* Cs3Au [No. 12]: DFT (r2SCAN) K0 3 GPa
* TiFeIrAl [No. 216], carbon atom occupying an aluminum lattice site: r²SCAN with HSE06 band edges (0/+) donor level above the valence band 0.32 eV, (0/+) donor level below the conduction band 1.30 eV